Simulation summary

1. Hf3Ir2Ga3 (P-62m): r²SCAN reflectance at 450 nm 52 %, reflectance at 550 nm 56 %, reflectance at 633 nm 56 %, reflectance at 650 nm 56 %
2. Re₂P (Pnma): r²SCAN reflectance at 450 nm 50 %, reflectance at 550 nm 53 %, reflectance at 633 nm 52 %, reflectance at 650 nm 52 %
3. Rb₂NaPuCl₆ (P2₁/c): r2SCAN+rVV10 energy above hull (E_hull) 26 meV atom⁻¹, cohesive energy Ec 3.82 eV per atom, density ρ 3.62 g/cc, DFT+SOC formation energy -2.367 eV per atom
4. orthorhombic SmCrO₃: r2SCAN+U formation energy per atom -3.20 eV per atom
5. BaZn₂AgSi (I4mm): HSE average DOS within approximately ±0.2 eV of the Fermi level 0.338 states/eV per atom
6. YBiO₂F₂ (P4̄m2): r²SCAN calculated electronic band gap 2.59 eV
7. SrMg2As2 (P-3m1), As vacancy: r2SCAN+rVV10 with HSE06 band edges (remark: further charges may be stable) PL band width W(300 K) for electron capture by the +2 state 0.34 eV
8. MnCuAl₂ (P4/mmm): r²SCAN (remark: metallic, and in good metals electrons carry most of the heat) B/G ratio 1.76, longitudinal wave velocity 6.17 km/s, average sound speed v_avg 3.90 km/s, Debye temperature 490 K, κ_min 1.3 W/m-K
9. Ti₂NiZn (P4mm): r²SCAN avg. Bader vol. (Ti) 13.1 Å^3, avg. Bader vol. (Ni) 15.4 Å^3, avg. Bader vol. (Zn) 15.4 Å^3
10. Ge₃Te₂Se (P3̄m1): r2SCAN+rVV10 principal EFG component Vzz at the Te site 2.59 ×10²¹ V/m², Te quadrupolar asymmetry parameter ηQ 0.00, principal EFG component Vzz at the Se site -5.50 ×10²¹ V/m², Se quadrupolar asymmetry parameter ηQ 0.00
11. Y₂ScCu₁₅ (P6/mmm), spin-orbit: if heavy: phonons alone in r2SCAN, at 300 K resistivity due to phonon scattering at 300 K, calculated with the r2SCAN functional and any correction for spin-orbit interaction 11.34 μΩ cm, r2SCAN electron mean free path at 300 K, including any spin-orbit correction 9.4 nm
12. GdCuIn (P-62m): r²SCAN 5d-projected electron count per Gd site in the occupied bands 2.2, occupied Gd 5d band center relative to the Fermi level -2.07 eV, 4f-projected electron count per Gd site in the occupied bands 7.0, occupied Gd 4f band center relative to the Fermi level -5.47 eV, 3d-projected electron count per Cu site in the occupied bands 9.7, occupied Cu 3d band center relative to the Fermi level -3.21 eV